Computed values

DFT-r2SCAN gives Ta2RuPt6 (C2/m) an interband ε2 at 3 eV of 27 and an interband ε2 at 5 eV of 11.

DFT-r2SCAN predicts that Sc5Zr4Ag (P4/mmm) has an interband ε2 at 3 eV of 12 and an interband ε2 at 5 eV of 5.2.